First-principles data

B2 InY (Pm-3m) | DFT (PBEsol) | cell volume (2 atoms): 50.86 Å³
o-P$_{2}$O$_{5}$ | r2SCAN+rVV10 | volume of the conventional unit cell (56 atoms): 687.1 Å³
BaNi$_{2}$Al (P2/m, #10) | DFT (r2SCAN) | unit cell volume: 3505 Å³ | number of formula units Z: 38
HfRh$_{3}$ (Pm$\bar{3}$m, #221) | DFT (r2SCAN) | volume of the unit cell (Z = 1): 59.88 Å³